formula, theory, aggregate shear modulus [GPa], isotropic Young's modulus [GPa], isotropic Poisson's ratio, elastic modulus C11 [GPa], elastic modulus C12 [GPa], elastic modulus C13 [GPa], expt.
zircon DyVO4, HSE06+D3, 56.1, 150, 0.335, 279, 52.7, 93.1, "C11 = 242 GPa (tetragonal I4_1/amd, 298 K, Brillouin scattering), C12 = 50 GPa (tetragonal I4_1/amd, 298 K, Brillouin scattering)"